Calculated properties

[r²SCAN+U] FeAlO(PO4) [P21/c]: magnetic moment per atom = 0.00 μ_B/atom